* Nb-Fe-Co-Ir compound NbFeCoIr [Pmmm]: r2SCAN meta-GGA energy above hull 191 meV/atom, cohesive energy 5.95 eV/atom, states at Fermi level 0.64 per eV per atom, unenhanced Sommerfeld coefficient 6.00 mJ/(mol K²), density 12.33 g/cm³, formation energy with spin-orbit coupling -0.214 eV/atom
* La-Co-In compound La₃CoIn [Pm3̄m]: r2SCAN meta-GGA energy above hull 38 meV/atom, cohesive energy 4.08 eV/atom, states at Fermi level 0.82 per eV per atom, unenhanced Sommerfeld coefficient 9.65 mJ/(mol K²), density 6.58 g/cm³
* Ca2AgRh3O8 [R3m]: r2SCAN meta-GGA vibrational entropy (50 K) 21 J/(mol K), vibrational entropy (100 K) 67 J/(mol K), vibrational entropy (200 K) 174 J/(mol K), vibrational entropy (298 K) 270 J/(mol K), vibrational entropy (600 K) 482 J/(mol K), vibrational entropy (1000 K) 652 J/(mol K)
* Sc-Ni-Ga compound ScNi₄Ga [Cmmm]: r2SCAN meta-GGA energy above hull 0.0 meV/atom, cohesive energy 4.68 eV/atom, states at Fermi level 0.54 per eV per atom, unenhanced Sommerfeld coefficient 7.62 mJ/(mol K²), density 7.44 g/cm³
* Pd₂Sb phase: r2SCAN meta-GGA volume change on forming from the elements -14.1 %, heat of formation -131.7 kJ/mol, energy above competing phases -0.39 kJ/mol, Young's modulus 115 GPa, bulk modulus 137 GPa, shear modulus 42 GPa
* niobium chromium nitride (NbCrN) [P4/nmm], (100) in-plane biaxial strain of +1.6%, no out-of-plane cell relaxation: PBEsol+DMFT electronic heat capacity coefficient γ 3.180 mJ/(mol K²)
* AuAl with Pd substituted for 6 of the 12 Au atoms and Ga for 1 of the 12 Al atoms: r2SCAN meta-GGA (remark: it fails the test of stability) volume change on forming from the elements 0.201 %, heat of formation -0.596 eV/atom, energy above competing phases 0.058 eV/atom
* Cr-Pd-Bi compound CrPd₁₂Bi₃ [P4/mmm]: r2SCAN meta-GGA energy above hull 10 meV/atom, cohesive energy 3.93 eV/atom, states at Fermi level 0.36 per eV per atom, unenhanced Sommerfeld coefficient 13.4 mJ/(mol K²), density 12.21 g/cm³, formation energy with spin-orbit coupling -0.166 eV/atom
* Al₈C₃N₄ [R3̄m]: r2SCAN meta-GGA isochoric heat capacity (50 K) 8 J/(mol K), isochoric heat capacity (100 K) 54 J/(mol K), isochoric heat capacity (200 K) 164 J/(mol K), isochoric heat capacity (298 K) 238 J/(mol K), isochoric heat capacity (600 K) 328 J/(mol K), isochoric heat capacity (1000 K) 357 J/(mol K)
* Ti-Rh-Cu compound Ti₂Rh₃Cu [P3̄m1]: r2SCAN meta-GGA energy above hull 0.0 meV/atom, cohesive energy 5.66 eV/atom, states at Fermi level 0.23 per eV per atom, unenhanced Sommerfeld coefficient 3.30 mJ/(mol K²), density 9.31 g/cm³
* titanium niobium indium nitride (Ti₃NbIn₂N₂) [P3m1]: r2SCAN meta-GGA energy above hull 36 meV/atom, cohesive energy 5.45 eV/atom, states at Fermi level 0.54 per eV per atom, unenhanced Sommerfeld coefficient 10.16 mJ/(mol K²), density 7.04 g/cm³
* Sr-Ru-Ga compound Sr₂RuGa [R3m], under biaxial strain of -0.75% in the (0001) plane: PBEsol+DMFT electronic heat capacity coefficient γ 11.256 mJ/(mol K²)
* NbSnAs [P4/nmm]: PBEsol+DMFT electronic heat capacity coefficient γ 3.294 mJ/(mol K²)
* ytterbium ruthenium iridium germanide (YbRuIrGe₂) [I4̄m2]: r2SCAN meta-GGA energy above hull 0.0 meV/atom, cohesive energy 5.37 eV/atom, states at Fermi level 0.79 per eV per atom, unenhanced Sommerfeld coefficient 9.35 mJ/(mol K²), density 11.52 g/cm³, formation energy with spin-orbit coupling -0.730 eV/atom
* Ca-Ag-Au compound Ca₄AgAu₃ [I4/mmm]: r2SCAN meta-GGA energy above hull 35 meV/atom, cohesive energy 3.37 eV/atom, states at Fermi level 0.71 per eV per atom, unenhanced Sommerfeld coefficient 13.28 mJ/(mol K²), density 7.51 g/cm³, formation energy with spin-orbit coupling -0.694 eV/atom
* Ge2Te2Se [Cmc21]: r²SCAN+rVV10 energy above hull 79 meV/atom, cohesive energy 3.22 eV/atom, states at Fermi level 0.45 per eV per atom, unenhanced Sommerfeld coefficient 5.25 mJ/(mol K²), density 6.09 g/cm³, formation energy with spin-orbit coupling -0.053 eV/atom
* Ca-In-Sn compound Ca₄InSn₂ [R3̄m]: r2SCAN meta-GGA energy above hull 91 meV/atom, cohesive energy 3.10 eV/atom, states at Fermi level 0.47 per eV per atom, unenhanced Sommerfeld coefficient 7.84 mJ/(mol K²), density 3.88 g/cm³, formation energy with spin-orbit coupling -0.638 eV/atom
* ordered Hf₀.₅Ti₀.₅Mn [P4/mmm]: r2SCAN meta-GGA energy above hull 111 meV/atom, cohesive energy 4.41 eV/atom, states at Fermi level 1.31 per eV per atom, unenhanced Sommerfeld coefficient 6.16 mJ/(mol K²), density 8.57 g/cm³, formation energy with spin-orbit coupling -0.041 eV/atom
* β-NiGa: r2SCAN meta-GGA vibrational entropy (50 K) 6.6 J/(mol K), vibrational entropy (100 K) 23.0 J/(mol K), vibrational entropy (200 K) 50.4 J/(mol K), vibrational entropy (298 K) 68.8 J/(mol K), vibrational entropy (600 K) 102.6 J/(mol K), vibrational entropy (1000 K) 128.0 J/(mol K)
* BaAu5Ga2 [Pnma]: r2SCAN meta-GGA energy above hull 0.0 meV/atom, cohesive energy 3.62 eV/atom, states at Fermi level 0.31 per eV per atom, unenhanced Sommerfeld coefficient 5.92 mJ/(mol K²), density 12.63 g/cm³, formation energy with spin-orbit coupling -0.515 eV/atom
* calcium gallium nitride (CaGaN) [P4/nmm]: r2SCAN meta-GGA entropy at 298.15 K 76.71 J/(mol K)
* Ta-V-Ga compound TaV₄Ga₃ [Immm]: r2SCAN meta-GGA energy above hull 89 meV/atom, cohesive energy 4.61 eV/atom, states at Fermi level 0.54 per eV per atom, unenhanced Sommerfeld coefficient 10.24 mJ/(mol K²), density 8.59 g/cm³, formation energy with spin-orbit coupling -0.215 eV/atom
* NbVW2 [Fm-3m]: r2SCAN meta-GGA lowest optical phonon at the zone centre (negative if imaginary) 154.4 cm⁻¹, mean linear thermal expansion coefficient at 300 K 5.799 10⁻⁶/K, mean Grüneisen parameter at 300 K 1.725, heat capacity at constant pressure at 300 K 95.60 J/(mol K), entropy at 298.15 K 122.60 J/(mol K)
* RbCa(CO₃)F [P6̄2m]: r2SCAN meta-GGA vibrational entropy (50 K) 23.1 J/(mol K), vibrational entropy (100 K) 64.4 J/(mol K), vibrational entropy (200 K) 130.9 J/(mol K), vibrational entropy (298 K) 178.5 J/(mol K), vibrational entropy (600 K) 276.5 J/(mol K), vibrational entropy (1000 K) 357.7 J/(mol K)
* Sc-Zr-Pt compound ScZrPt₂ [Cmcm]: r2SCAN meta-GGA energy above hull 30 meV/atom, cohesive energy 6.50 eV/atom, states at Fermi level 0.53 per eV per atom, unenhanced Sommerfeld coefficient 5.04 mJ/(mol K²), density 11.88 g/cm³, formation energy with spin-orbit coupling -1.219 eV/atom
* Y2Rh3PtIn2 [P3m1]: r2SCAN meta-GGA energy above hull 100 meV/atom, cohesive energy 5.16 eV/atom, states at Fermi level 0.52 per eV per atom, unenhanced Sommerfeld coefficient 9.76 mJ/(mol K²), density 9.68 g/cm³, formation energy with spin-orbit coupling -0.774 eV/atom
* orthoferrite SmFeO3 [Pnma]: r²SCAN+U vibrational entropy (50 K) 6.5 J/(mol K), vibrational entropy (100 K) 24.5 J/(mol K), vibrational entropy (200 K) 66.5 J/(mol K), vibrational entropy (298 K) 102.5 J/(mol K), vibrational entropy (600 K) 179.5 J/(mol K), vibrational entropy (1000 K) 241.0 J/(mol K)
* Fe2NiB [I-4]: r2SCAN meta-GGA energy above hull 61 meV/atom, cohesive energy 5.20 eV/atom, states at Fermi level 0.60 per eV per atom, unenhanced Sommerfeld coefficient 5.60 mJ/(mol K²), density 7.79 g/cm³
* Co-Pt-Cu compound Co₃PtCu₅ [Fmm2]: PBEsol+DMFT electronic heat capacity coefficient γ 123.93 mJ/(mol K²)
* Ru6ZnP4 [P-6m2]: r2SCAN meta-GGA energy above hull 46 meV/atom, cohesive energy 5.28 eV/atom, states at Fermi level 0.43 per eV per atom, unenhanced Sommerfeld coefficient 11.1 mJ/(mol K²), density 8.94 g/cm³
* Re2IrNi3Ga2 [P-4m2]: PBEsol+DMFT electronic heat capacity coefficient γ 16.968 mJ/(mol K²)
* Ir-Co-Al compound Ir₄CoAl₅ [P4/mmm]: PBEsol+DMFT electronic heat capacity coefficient γ 7.29 mJ/(mol K²)